## Cu3SiSe4 (I-42m), (213) surface plane
r²SCAN results
surface energy: 0.48 J/m^2

## Mo3Ta2 (P4/mmm)
r²SCAN results
worst-axis ρ0λ: 9.70 ×10⁻¹⁶ Ω m²